Holes in BaHfO9Si3 (space group No. 188) was studied in HSE06 + SOC, where its Seebeck coefficient S at T = 300 K and doping concentration 1e+18 cm⁻³ equals 700 μV K⁻¹, its Seebeck coefficient S at T = 300 K and doping concentration 1e+19 cm⁻³ equals 502 μV K⁻¹, its Seebeck coefficient S at T = 300 K and doping concentration 1e+20 cm⁻³ equals 303 μV K⁻¹ and its Seebeck coefficient S at T = 300 K and doping concentration 1e+21 cm⁻³ equals 111 μV K⁻¹.